DFT results

formula	space group	theory	result
Cd<sub>4</sub>SeS<sub>3</sub>	P-43m, cubic	DFT (PBEsol)	unit cell volume 205.0 Å³; number of atoms in the cell 8; volume per atom 25.62 Å³
rock-salt magnesium selenide	Fm-3m, cubic	DFT (PBEsol)	unit-cell volume (8 atoms) 168.3 Å³
ScSbO<sub>4</sub>	P-42<sub>1</sub>m, tetragonal	r2SCAN+rVV10	unit cell volume (12 atoms) 140.6 Å³
HfTiSi	P-62m, hexagonal	rev-vdW-DF2	volume of the unit cell (9 atoms) 154.3 Å³